With DFT (r2SCAN), we obtain for the point defect V_Nb (q = 0) in Mo₂Nb₂TaSi₁₀ [Fmmm, No. 69] (45-atom host supercell) an average outward breathing displacement of the defect's nearest neighbours of -0.060 angstrom and a largest displacement magnitude among host-lattice atoms of 0.109 angstrom.